{"compound": "Cs₄Rb₂Zn₂O₅", "space_group": "C2/m, monoclinic", "method": "r2SCAN", "formation energy [eV per atom]": -1.37}
{"compound": "Sc₂NiP₂", "space_group": "P6₃/mmc, hexagonal", "method": "r2SCAN", "ρλ along the worst axis [×10⁻¹⁶ Ω m²]": 59.3}
{"compound": "YCu₂ScO₄", "space_group": "P-3m1, trigonal", "method": "r2SCAN", "main Raman peak position [cm^-1]": 108, "percent of the area under the Raman spectrum due to the strongest band": 31, "Raman efficiency of the strongest peak [×10⁻⁹ per cm per sr]": 97, "total Raman scattering efficiency S [×10⁻⁹ per cm per sr]": 310, "average electronic permittivity εel": 5.09}
{"compound": "Al0.8125Ga0.1875As0.9375Sb0.0625/GaAs on GaAs(001)", "method": "HSE06 + SOC", "electron barrier from Al₀.₈₁₂₅Ga₀.₁₈₇₅As₀.₉₃₇₅Sb₀.₀₆₂₅ into GaAs [eV]": -0.158, "hole barrier from Al₀.₈₁₂₅Ga₀.₁₈₇₅As₀.₉₃₇₅Sb₀.₀₆₂₅ into GaAs [eV]": -0.315, "calculated energy gap of Al₀.₈₁₂₅Ga₀.₁₈₇₅As₀.₉₃₇₅Sb₀.₀₆₂₅ [eV]": 1.777, "calculated energy gap of GaAs [eV]": 1.304}
{"compound": "HoB₆O₉(OH)₃", "space_group": "R3c, rhombohedral", "method": "r2SCAN", "effective mass of electrons [m0]": 0.73}
{"compound": "TaNbW₂B₄", "space_group": "Pmm2, orthorhombic", "method": "r2SCAN", "ε2^inter(3 eV)": 15, "ε2^inter(5 eV)": 15}
{"compound": "TaCrP", "space_group": "P4/nmm, tetragonal", "method": "r2SCAN", "average imaginary part of the interband relative permittivity (800–2500 nm)": 45}
{"compound": "LaGeSi", "space_group": "Immm, orthorhombic", "method": "r2SCAN", "main component Vzz of the EFG tensor at La [×10²¹ V/m²]": -4.23, "La quadrupolar asymmetry parameter ηQ": 0.87, "unsigned quadrupole coupling constant (QCC) of La [MHz]": 21.1, "position of the highest-frequency peak in the lanthanum NQR spectrum [MHz]": 4.15, "main component Vzz of the EFG tensor at Ge [×10²¹ V/m²]": -9.09, "Ge quadrupolar asymmetry parameter ηQ": 0.55}
{"compound": "Ni₁₂Zn₃Ga", "space_group": "P4/mmm, tetragonal", "method": "r2SCAN", "4p orbital population per Ga atom (occupied states)": 2.6, "EF-referenced center of mass of the occupied Ga 4p partial DOS [eV]": -4.35}
{"compound": "Ba2Hg(BO3)2", "space_group": "Aea2", "method": "r²SCAN0", "remark": "without LO-TO splitting", "highest Γ-point phonon frequency [cm^-1]": 1415}
{"compound": "ScZrSi₂", "space_group": "Amm2, orthorhombic", "method": "r2SCAN", "main component Vzz of the EFG tensor at Sc [×10²¹ V/m²]": 0.48, "Sc quadrupolar asymmetry parameter ηQ": 0.18, "unsigned quadrupole coupling constant (QCC) of Sc [MHz]": 2.53, "position of the highest-frequency peak in the scandium NQR spectrum [MHz]": 0.541, "main component Vzz of the EFG tensor at Zr [×10²¹ V/m²]": 1.49, "Zr quadrupolar asymmetry parameter ηQ": 0.19}
{"compound": "BaYAlSe₄", "space_group": "P2₁/m, monoclinic", "method": "r²SCAN+rVV10", "average volume per atom [Å^3/atom]": 27.6}